First-principles data

Within PBEsol, Y10Ga2TeS7 (space group Pm) is found to have a magnetic moment of 0.00 μB per formula unit.
Within r2SCAN, SrMgBiH (space group P-3m1) is found to have a magnetic moment of 0.00 μB per formula unit.
Within r²SCAN+rVV10, Fe2PdPtNi4B4 (space group Amm2) (remark: another spin order may be lower) is found to have a magnetic moment of 5.62 μB per formula unit.
Sc2MoO4(TeO3)2 (space group P2_1/c) was studied in r2SCAN, where its magnetic moment equals 0.00 μB per formula unit.
Within BEEF-vdW, Fe2Ga2O5 (space group P-3m1) (remark: another spin order may be lower) is found to have a magnetic moment of 8.21 μB per formula unit.
CrXeF6 (space group P2_1/c) was studied in r²SCAN+U+rVV10, where its magnetic moment equals 0.00 μB per formula unit.
CaZnSbBr (space group P-3m1) was studied in r2SCAN, where its magnetic moment equals 0.00 μB per formula unit.
Sr2VFeO5 (space group Fmm2) was studied in r2SCAN, where its magnetic moment equals 0.00 μB per formula unit.